Calculated properties

Au₂YAs₂ in P3̄m1, No. 164; PBEsol; intraband plasma frequency ω_p (isotropic average): 4.335 eV; unscreened plasma energy in the basal plane: 3.771 eV; c-axis unscreened plasma energy: 5.286 eV; product of resistivity and electron mean free path, averaged over directions: 20.40 10⁻¹⁶ Ω m²; ab-plane ρ × λ: 25.84 10⁻¹⁶ Ω m²; c-axis resistivity–mean free path product: 14.35 10⁻¹⁶ Ω m²